Calculated properties

At the r²SCAN+U level, Bi3CrO7 (C222_1, orthorhombic) shows a heat of formation of -1.47 eV atom⁻¹.
According to LAK, RuPtPdSi3 (P4mm, tetragonal) (remark: doubtful: it includes the strain energy of another functional's geometry) has a heat of formation of -0.18 eV atom⁻¹.